Calculations on CdSbAsO6 (P-31c) with r²SCAN yield a principal component of the electric field gradient at the arsenic site of 1.64 ×10²¹ V/m², an electric field gradient asymmetry η at the arsenic nucleus of 0.00, a size of the As NMR quadrupolar coupling C_Q of 12.4 MHz, a highest pure quadrupole resonance frequency of arsenic of 6.18 MHz, a principal component of the electric field gradient at the oxygen site of -11.6 ×10²¹ V/m² and an electric field gradient asymmetry η at the oxygen nucleus of 0.65.

Calculations on La8RhIn3 (P63mc) with r²SCAN yield a principal component of the electric field gradient at the rhodium site of -0.43 ×10²¹ V/m², an electric field gradient asymmetry η at the rhodium nucleus of 0.00, a principal component of the electric field gradient at the indium site of -3.08 ×10²¹ V/m², an electric field gradient asymmetry η at the indium nucleus of 0.37, a size of the In NMR quadrupolar coupling C_Q of 57.6 MHz and a highest pure quadrupole resonance frequency of indium of 9.49 MHz.

Calculations on Sc4PtAgAu2 (R-3m, No. 166) with r²SCAN yield a principal component of the electric field gradient at the silver site of -2.74 ×10²¹ V/m² and an electric field gradient asymmetry η at the silver nucleus of 0.00.

Calculations on MoCl3 (P-31c, No. 163) with r2SCAN+U+rVV10 yield a principal component of the electric field gradient at the chlorine site of -12.3 ×10²¹ V/m², an electric field gradient asymmetry η at the chlorine nucleus of 0.32, a size of the Cl NMR quadrupolar coupling C_Q of 24.3 MHz and a highest pure quadrupole resonance frequency of chlorine of 12.4 MHz.

With r2SCAN+rVV10, we obtain for HgInSeCl (P3m1, No. 156) a principal component of the electric field gradient at the indium site of -8.00 ×10²¹ V/m², an electric field gradient asymmetry η at the indium nucleus of 0.00, a size of the In NMR quadrupolar coupling C_Q of 149 MHz, a highest pure quadrupole resonance frequency of indium of 24.9 MHz, a principal component of the electric field gradient at the selenium site of -7.71 ×10²¹ V/m² and an electric field gradient asymmetry η at the selenium nucleus of 0.00.

Calculations on Tl3Y2NpS6 (C2/m, No. 12) with r2SCAN+rVV10 yield a principal component of the electric field gradient at the yttrium site of 1.86 ×10²¹ V/m² and an electric field gradient asymmetry η at the yttrium nucleus of 0.08.

With r2SCAN+rVV10, we obtain for InTe (P63/mmc) a principal component of the electric field gradient at the indium site of -11.8 ×10²¹ V/m², an electric field gradient asymmetry η at the indium nucleus of 0.00, a size of the In NMR quadrupolar coupling C_Q of 220 MHz, a highest pure quadrupole resonance frequency of indium of 36.6 MHz, a principal component of the electric field gradient at the tellurium site of -11.4 ×10²¹ V/m² and an electric field gradient asymmetry η at the tellurium nucleus of 0.00.

With r²SCAN, we obtain for astrakhanite-type Na2Cd(SO4)2·4H2O a principal component of the electric field gradient at the sulfur site of -0.96 ×10²¹ V/m², an electric field gradient asymmetry η at the sulfur nucleus of 0.55, a size of the S NMR quadrupolar coupling C_Q of 1.60 MHz and a highest pure quadrupole resonance frequency of sulfur of 0.841 MHz.

With r2SCAN+rVV10, we obtain for AuAlSe2 (Ibam, No. 72) a principal component of the electric field gradient at the aluminum site of 0.93 ×10²¹ V/m², an electric field gradient asymmetry η at the aluminum nucleus of 0.78, a size of the Al NMR quadrupolar coupling C_Q of 3.29 MHz, a highest pure quadrupole resonance frequency of aluminum of 0.903 MHz, a principal component of the electric field gradient at the selenium site of 8.31 ×10²¹ V/m² and an electric field gradient asymmetry η at the selenium nucleus of 0.50.

Calculations on BaRh2B2 (I4/mmm, No. 139) with r²SCAN yield a principal component of the electric field gradient at the barium site of -21.3 ×10²¹ V/m², an electric field gradient asymmetry η at the barium nucleus of 0.00, a size of the Ba NMR quadrupolar coupling C_Q of 122 MHz, a highest pure quadrupole resonance frequency of barium of 60.9 MHz, a principal component of the electric field gradient at the rhodium site of 9.40 ×10²¹ V/m² and an electric field gradient asymmetry η at the rhodium nucleus of 0.00.

Calculations on Nb4SiB (P4/mcc, No. 124) with r²SCAN yield a principal component of the electric field gradient at the boron site of 1.24 ×10²¹ V/m², an electric field gradient asymmetry η at the boron nucleus of 0.00, a size of the B NMR quadrupolar coupling C_Q of 1.22 MHz and a highest pure quadrupole resonance frequency of boron of 0.608 MHz.

With r²SCAN, we obtain for VCrRhIr (Pmmm, No. 47) a principal component of the electric field gradient at the vanadium site of 1.04 ×10²¹ V/m², an electric field gradient asymmetry η at the vanadium nucleus of 0.92, a size of the V NMR quadrupolar coupling C_Q of 1.31 MHz, a highest pure quadrupole resonance frequency of vanadium of 0.255 MHz, a principal component of the electric field gradient at the chromium site of -1.51 ×10²¹ V/m² and an electric field gradient asymmetry η at the chromium nucleus of 0.56.

With r²SCAN, we obtain for LaAu10Zn2 (Fmmm, No. 69) a principal component of the electric field gradient at the lanthanum site of 1.98 ×10²¹ V/m², a size of the La NMR quadrupolar coupling C_Q of 9.87 MHz, a highest pure quadrupole resonance frequency of lanthanum of 2.11 MHz, a principal component of the electric field gradient at the zinc site of 2.76 ×10²¹ V/m² and an electric field gradient asymmetry η at the zinc nucleus of 0.34.

Calculations on Sr7Ca (Fm-3m, No. 225) with r²SCAN yield a principal component of the electric field gradient at the calcium site of 0.00 ×10²¹ V/m².

Calculations on Zr3FeGa3Ge2 (P-62m, No. 189) with r²SCAN yield a principal component of the electric field gradient at the zirconium site of -1.96 ×10²¹ V/m², an electric field gradient asymmetry η at the zirconium nucleus of 0.81, a size of the Zr NMR quadrupolar coupling C_Q of 8.34 MHz, a highest pure quadrupole resonance frequency of zirconium of 2.28 MHz, a principal component of the electric field gradient at the iron site of 1.61 ×10²¹ V/m² and an electric field gradient asymmetry η at the iron nucleus of 0.00.

Calculations on Ba(NO2)2·H2O (P65) with r²SCAN yield a principal component of the electric field gradient at the barium site of -4.08 ×10²¹ V/m², an electric field gradient asymmetry η at the barium nucleus of 0.98, a size of the Ba NMR quadrupolar coupling C_Q of 23.3 MHz and a highest pure quadrupole resonance frequency of barium of 13.4 MHz.

Calculations on Fe3NiRh2 (Cmmm) with r²SCAN yield a principal component of the electric field gradient at the nickel site of -6.07 ×10²¹ V/m², an electric field gradient asymmetry η at the nickel nucleus of 0.04, a size of the Ni NMR quadrupolar coupling C_Q of 23.8 MHz and a highest pure quadrupole resonance frequency of nickel of 11.9 MHz.

Calculations on C8H18Cl2N2O2Zn (P-1, No. 2) with r2SCAN+rVV10 yield a principal component of the electric field gradient at the zinc site of -2.64 ×10²¹ V/m², an electric field gradient asymmetry η at the zinc nucleus of 0.12, a size of the Zn NMR quadrupolar coupling C_Q of 7.78 MHz and a highest pure quadrupole resonance frequency of zinc of 2.33 MHz.

With r2SCAN+rVV10, we obtain for KAuPSeS2 (C2/m, No. 12) a principal component of the electric field gradient at the potassium site of -0.58 ×10²¹ V/m², an electric field gradient asymmetry η at the potassium nucleus of 0.65, a size of the K NMR quadrupolar coupling C_Q of 0.845 MHz, a highest pure quadrupole resonance frequency of potassium of 0.451 MHz, a principal component of the electric field gradient at the phosphorus site of -1.65 ×10²¹ V/m² and an electric field gradient asymmetry η at the phosphorus nucleus of 0.31.

Calculations on ZrSe3 (Cmcm) with r2SCAN+rVV10 yield a principal component of the electric field gradient at the zirconium site of -0.59 ×10²¹ V/m², an electric field gradient asymmetry η at the zirconium nucleus of 0.92, a size of the Zr NMR quadrupolar coupling C_Q of 2.50 MHz and a highest pure quadrupole resonance frequency of zirconium of 0.670 MHz.

Calculations on YSnGe2 (P4/mmm, No. 123) with r²SCAN yield a principal component of the electric field gradient at the yttrium site of -2.25 ×10²¹ V/m², an electric field gradient asymmetry η at the yttrium nucleus of 0.00, a principal component of the electric field gradient at the tin site of 10.6 ×10²¹ V/m², an electric field gradient asymmetry η at the tin nucleus of 0.00, a principal component of the electric field gradient at the germanium site of 13.5 ×10²¹ V/m² and an electric field gradient asymmetry η at the germanium nucleus of 0.32.

With r2SCAN+rVV10, we obtain for FrPt2Te3 (R-3m, No. 166) a principal component of the electric field gradient at the francium site of -11.4 ×10²¹ V/m², an electric field gradient asymmetry η at the francium nucleus of 0.00, a principal component of the electric field gradient at the tellurium site of -15.7 ×10²¹ V/m² and an electric field gradient asymmetry η at the tellurium nucleus of 0.36.

With r²SCAN, we obtain for Ca2ScSbO6 (P21/m) a principal component of the electric field gradient at the scandium site of -5.96 ×10²¹ V/m², an electric field gradient asymmetry η at the scandium nucleus of 0.04, a size of the Sc NMR quadrupolar coupling C_Q of 31.7 MHz, a highest pure quadrupole resonance frequency of scandium of 6.80 MHz, a principal component of the electric field gradient at the antimony site of 16.3 ×10²¹ V/m² and an electric field gradient asymmetry η at the antimony nucleus of 0.13.

Calculations on Ba2Pd2Sn (Fdd2, No. 43) with r²SCAN yield a principal component of the electric field gradient at the barium site of -11.2 ×10²¹ V/m², an electric field gradient asymmetry η at the barium nucleus of 0.50, a size of the Ba NMR quadrupolar coupling C_Q of 63.7 MHz, a highest pure quadrupole resonance frequency of barium of 33.2 MHz, a principal component of the electric field gradient at the palladium site of -12.8 ×10²¹ V/m² and an electric field gradient asymmetry η at the palladium nucleus of 0.62.

With r2SCAN+rVV10, we obtain for Ni2SnTe2 (P6_3/mmc, No. 194) a principal component of the electric field gradient at the nickel site of -1.80 ×10²¹ V/m², an electric field gradient asymmetry η at the nickel nucleus of 0.00, a size of the Ni NMR quadrupolar coupling C_Q of 7.06 MHz, a highest pure quadrupole resonance frequency of nickel of 3.53 MHz, a principal component of the electric field gradient at the tin site of 14.5 ×10²¹ V/m² and an electric field gradient asymmetry η at the tin nucleus of 0.00.

With r²SCAN, we obtain for SrLaAu2Ge2 (Imm2, No. 44) a principal component of the electric field gradient at the strontium site of -1.96 ×10²¹ V/m², an electric field gradient asymmetry η at the strontium nucleus of 0.38, a size of the Sr NMR quadrupolar coupling C_Q of 14.4 MHz, a highest pure quadrupole resonance frequency of strontium of 2.38 MHz, a principal component of the electric field gradient at the lanthanum site of -4.46 ×10²¹ V/m² and an electric field gradient asymmetry η at the lanthanum nucleus of 0.12.

With r²SCAN, we obtain for HoCuP2 (P4/nmm, No. 129) a principal component of the electric field gradient at the copper site of 1.00 ×10²¹ V/m², an electric field gradient asymmetry η at the copper nucleus of 0.00, a size of the Cu NMR quadrupolar coupling C_Q of 5.31 MHz and a highest pure quadrupole resonance frequency of copper of 2.65 MHz.

Calculations on Cs2RbNbTe4 (I-42m) with r2SCAN+rVV10 yield a principal component of the electric field gradient at the cesium site of -10.2 ×10²¹ V/m², an electric field gradient asymmetry η at the cesium nucleus of 0.25, a size of the Cs NMR quadrupolar coupling C_Q of 0.842 MHz, a highest pure quadrupole resonance frequency of cesium of 0.179 MHz, a principal component of the electric field gradient at the rubidium site of -5.64 ×10²¹ V/m² and an electric field gradient asymmetry η at the rubidium nucleus of 0.00.

Calculations on CaPdCuZn (R3m, No. 160) with r²SCAN yield a principal component of the electric field gradient at the calcium site of -3.17 ×10²¹ V/m², an electric field gradient asymmetry η at the calcium nucleus of 0.00, a size of the Ca NMR quadrupolar coupling C_Q of 3.13 MHz, a highest pure quadrupole resonance frequency of calcium of 0.670 MHz, a principal component of the electric field gradient at the palladium site of 8.24 ×10²¹ V/m² and an electric field gradient asymmetry η at the palladium nucleus of 0.00.

With r²SCAN, we obtain for BaAgAu10 (Pmmm, No. 47) a principal component of the electric field gradient at the barium site of 7.43 ×10²¹ V/m², an electric field gradient asymmetry η at the barium nucleus of 0.65, a size of the Ba NMR quadrupolar coupling C_Q of 42.4 MHz, a highest pure quadrupole resonance frequency of barium of 22.6 MHz, a principal component of the electric field gradient at the silver site of 5.10 ×10²¹ V/m² and an electric field gradient asymmetry η at the silver nucleus of 0.56.

Calculations on La4FeCl5 (C2/m) with r2SCAN+rVV10 yield a principal component of the electric field gradient at the iron site of 13.3 ×10²¹ V/m² and an electric field gradient asymmetry η at the iron nucleus of 0.76.

Calculations on C6H14N8O4S2 (C2/c, No. 15) with r2SCAN+rVV10 yield a principal component of the electric field gradient at the sulfur site of 21.2 ×10²¹ V/m², an electric field gradient asymmetry η at the sulfur nucleus of 0.59, a size of the S NMR quadrupolar coupling C_Q of 35.6 MHz and a highest pure quadrupole resonance frequency of sulfur of 18.8 MHz.